According to r2SCAN, IrPTe (space group Pbca) has a volume of 18.9 Å³/atom.
In experiments on InAs (phase not stated), the bulk modulus is 57.9 GPa (293 K, from single-crystal elastic constants). At the r2SCAN+rVV10 level, wurtzite indium arsenide shows a highest mode slope of 4.6 cm-1/GPa, a highest mode Gruneisen parameter of 1.27, a least Gruneisen parameter of modes from 50 cm-1 of 0.7 and a bulk modulus of 60 GPa.
At the r2SCAN level, Ca3Co(CN)3 (space group P6_3/m, No. 176) shows a bulk modulus of 76 GPa.
According to r2SCAN, InGa3S4Te2 (space group Cm) has a volume of 27.6 Å³/atom.
At the r2SCAN level, Tl2F5 (space group C2/c) shows a unscreened plasma energy of free electrons of 3.09 eV, a least unscreened plasma energy over polarisations of 2.88 eV, a lowest plasmon of 1.98 eV, a width of clear window above plasmon of 2.50 eV, a sunlight absorbed by an opaque piece of 53 % and a daylight through a 10 nm film of 98 %.
According to r2SCAN, V2Pd5Au (space group Pbam) has a states at the Fermi level per eV per atom of its element (V 3d) of 1.55, a states at the Fermi level per eV per atom of its element (Pd 4d) of 0.27 and a states at the Fermi level per eV per atom of its element (Au 5d) of 0.078.
According to r2SCAN+rVV10 with HSE06 band edges, SnNb2O6(100) (C2/c) grown on Sr2Sn(100) (Pnma) has a valence offset (film less substrate) of -1.87 eV and a conduction offset (film less substrate) of 0.0802 eV.
At the r2SCAN level, Pt5Be4Zn (space group P4/mmm) shows an electrons per atom (filled shells, Pt 5d) of 8.9, a band centre from the Fermi level (filled shells, Pt 5d) of -4.28 eV, an electrons per atom (filled shells, Zn 3d) of 10 and a band centre from the Fermi level (filled shells, Zn 3d) of -7.56 eV.
At the r2SCAN level, the Ba-Mg-In-Sn compound BaMgInSn2 (space group I-4m2, No. 119) shows a formation energy of -0.50 eV/atom.
At the LDA level, the nickel silver gold selenide Ni2AgAuSe8 (space group C2/m, No. 12) (remark: doubtful: it includes the strain energy of another functional's geometry) shows a formation energy of -0.14 eV/atom.
According to r2SCAN+rVV10, an Al(111) (Fm-3m)/InAs(110) (F-43m) junction has a shortest distance across of 2.52 Å and an interface dipole of -0.241 eV.
At the r2SCAN level, the Ni-Ir-Ga compound Ni3IrGa4 (space group I4/mmm, No. 139) shows a states at the Fermi level per eV per atom of its element (Ni 3d) of 0.54, a states at the Fermi level per eV per atom of its element (Ir 5d) of 0.57, a states at the Fermi level per eV per atom of its element (Ga 4s) of 0.034 and a states at the Fermi level per eV per atom of its element (Ga 4p) of 0.19.
At the HSE06+SOC level, hole carriers in La3ONSe2 (space group C2/m, No. 12) shows a Seebeck coefficient at 300 K (doping 1e+18 per cm³) of 623 μV/K, a Seebeck coefficient at 300 K (doping 1e+19 per cm³) of 426 μV/K, a Seebeck coefficient at 300 K (doping 1e+20 per cm³) of 235 μV/K and a Seebeck coefficient at 300 K (doping 1e+21 per cm³) of 83 μV/K.
According to r2SCAN, the magnesium copper aluminum silicide Mg8Cu2Al4Si7 (space group Pm, No. 6) has a resistivity times mean free path along worst axis of 78.3 ×10⁻¹⁶ Ω m².
According to r2SCAN, the calcium germanide CaGe (space group Cmcm, No. 63) has a plasma frequency of 2.98 eV, a rms Fermi velocity of 5.05 ×10⁵ m/s, a resistivity times mean free path of 29.9 ×10⁻¹⁶ Ω m², a lowest plasma frequency of 2.09 eV, a highest plasma frequency of 3.65 eV and a resistivity times mean free path along best axis of 19.9 ×10⁻¹⁶ Ω m².
According to HSE06, the potassium bismuth plutonium telluride K3Bi2PuTe6 (space group C2/m, No. 12) has a calculated band gap of 2.28 eV.